First-principles data

LaAgAl2Si [I4mm] by DFT (r2SCAN) -> ε2 at 0.5 eV excluding the intraband (Drude) term 89, ε2 at 0.75 eV excluding the intraband (Drude) term 39, ε2 at 1 eV excluding the intraband (Drude) term 34, ε2 at 1.25 eV excluding the intraband (Drude) term 31, ε2 at 1.5 eV excluding the intraband (Drude) term 24, ε2 at 2 eV excluding the intraband (Drude) term 21
tetragonal CaNi₂Zn₉ [I4₁/amd, #141] by DFT (r2SCAN) -> ε2 at 0.5 eV excluding the intraband (Drude) term 146, ε2 at 0.75 eV excluding the intraband (Drude) term 70, ε2 at 1 eV excluding the intraband (Drude) term 36, ε2 at 1.25 eV excluding the intraband (Drude) term 26, ε2 at 1.5 eV excluding the intraband (Drude) term 24, ε2 at 2 eV excluding the intraband (Drude) term 21
tetragonal MgRhIn₅ [P4/mmm, #123] by DFT (r2SCAN) -> ε2 at 3 eV excluding the intraband (Drude) term 11, ε2 at 5 eV excluding the intraband (Drude) term 3.7
tetragonal Zr₂MnIr [P4/mmm, #123] by DFT (r2SCAN) -> ε2 at 3 eV excluding the intraband (Drude) term 14, ε2 at 5 eV excluding the intraband (Drude) term 13